* In2Ag2Te3S (C2): strained cells' stresses (r2SCAN+rVV10) longitudinal modulus M passed to AMSET 63 GPa
* zinc blende cadmium monosulfide (F-43m), temperature: 300, bands: hse06, carriers: holes, doping: 19: strained cells' stresses (r2SCAN+rVV10) longitudinal modulus M passed to AMSET 84 GPa
* Cu2MgSiSe2S2 (Pmn21), temperature: 600, bands: hse06, carriers: electrons, doping: 19: strained cells' stresses (r2SCAN) longitudinal modulus M passed to AMSET 110 GPa
* Sc2Ba3O6 (I4/mmm): strained cells' stresses (r2SCAN) longitudinal modulus M passed to AMSET 167 GPa
* MoSc2O6 (P4_2/mnm): strained cells' stresses (r2SCAN) longitudinal modulus M passed to AMSET 315 GPa